Computed values

Within r2SCAN+U, CoGe(BO₃)₂ [R3̄] is found to have an in-plane (ab) electron effective mass of 22 m_e.

Within r2SCAN+U, Pb₇Fe₇F₃₄ [P1̄] is found to have a me* along [011̄] of 48 m_e.

C₁₂H₁₆FNO₄ [P1̄] was studied in r2SCAN+rVV10, where its effective mass of electrons along the crystallographic a axis equals 4.5 m_e.

manganese pyroantimonate [P3₁21] was studied in r2SCAN+U, where its in-plane (ab) electron effective mass equals 0.30 m_e and its electron effective mass along c equals 0.32 m_e.

C₂H₂N₄O₁₂ [P2₁/c] was studied in r2SCAN+rVV10, where its electron effective mass at 17° from the a axis equals 5.3 m_e, its electron mass parallel to the b-axis equals 11 m_e and its effective mass of electrons at an angle of 17° to the normal of the ab plane equals 11 m_e.

SrSc₂S₄ [Pnma] was studied in r2SCAN meta-GGA, where its electron mass parallel to the b-axis equals 0.36 m_e, its electron effective mass along c equals 0.97 m_e and its effective mass of electrons along the crystallographic a axis equals 1.5 m_e.

Within r2SCAN+rVV10, Tl₂YNpSe₄ [P2/m] is found to have an electron mass parallel to the b-axis of 0.26 m_e, an effective mass mn* for electrons 17° away from [101̄] of 2.1 m_e and an effective mass mn* for electrons 11° away from [101] of 4.3 m_e.

Na₃YbBr₆ [C2] was studied in r2SCAN+rVV10, where its effective mass of electrons at an angle of 4° to the normal of the ab plane equals 39 m_e.